Ni2ScRuO6 (R3), transition: Curie by r2SCAN linear response, Monte Carlo => Curie temperature from linear response 466 K
Sr2MnReO6 (No. 139), transition: Curie by PBE linear response, Monte Carlo => Curie temperature from linear response 677 K; vs experimental value: Sr2MnReO6 (perovskite, P21/c): Curie temperature 115 K (ferrimagnetic)